First-principles data

* (100)-oriented BeCd2SeTe2 surface (space group No. 119), film 10.6 angstroms in thickness: HSE computed Eg 2.08 eV